Simulation summary

Crystal; Space group; Case; Functional; Result
cubic SnNiNb; F-43m; -; DFT (PBEsol); "density of states within about 0.2 eV of the Fermi level 1.253 states/eV per atom; mean Fermi velocity 2.285 10⁵ m/s; shear modulus (Hill average) 70.25 GPa; Young's modulus (Hill average) 183.7 GPa; elastic constant C11 263.4 GPa; elastic constant C12 106.4 GPa"
orthorhombic Pd5Co; Cmmm; -; DFT (PBEsol); "density of states within about 0.2 eV of the Fermi level 1.408 states/eV per atom; spin polarisation near the Fermi level -53.95 %; shear modulus (Hill average) 76.50 GPa; Young's modulus (Hill average) 204.1 GPa; largest spin moment on one atom 2.159 μB; Poisson's ratio (Hill average) 0.334"
trigonal InZnNi4Hf2; P-3m1; -; DFT (PBEsol); "density of states within about 0.2 eV of the Fermi level 0.682 states/eV per atom; shear modulus (Hill average) 55.81 GPa; Young's modulus (Hill average) 150.2 GPa; elastic constant C11 240.5 GPa; elastic constant C12 137.0 GPa; elastic constant C13 116.3 GPa"
rhombohedral CuAg; R-3m; +1.5% axial strain in the [0001] direction; r2SCAN+rVV10; "density of states within about 0.2 eV of the Fermi level 0.273 states/eV per atom; mean Fermi velocity 12.83 10⁵ m/s"